First-principles data

## tetragonal Nb$_{3}$WRh$_{4}$Ni$_{8}$ (I4/mmm)
r²SCAN results
unit cell volume (Z = 2): 410.3 Å³
volume per atom: 12.82 Å³

## orthorhombic ScAlSn (Cmcm)
HSE06 results
unit cell volume (12 atoms): 254.6 Å³

## orthorhombic Y$_{6}$AlSi$_{2}$ (Immm)
r²SCAN results
unit cell volume: 939.2 Å³
number of atoms in the cell: 36

## triclinic Rb$_{2}$AgPS$_{4}$ (P-1)
HSE06+D3 results
unit cell volume (16 atoms): 432.0 Å³
volume per atom: 27.00 Å³

## orthorhombic ZrTaIrSi$_{2}$ (F222)
MACE-MPA-0 (machine-learned potential) results
unit cell volume (Z = 4): 334.5 Å³

## C6H5N3O2 (P212121)
r2SCAN+rVV10 results
unit cell volume: 606.7 Å³
number of atoms in the cell: 64

## rhombohedral SrAsFeReO$_{6}$ (R3)
PBE results
unit cell volume (hexagonal axes, Z = 3): 399.9 Å³

## rhombohedral Hf$_{3}$Zr$_{2}$N$_{5}$ (R-3m)
PBE results
unit cell volume (hexagonal axes): 355.8 Å³
number of formula units Z: 3
volume per atom: 11.86 Å³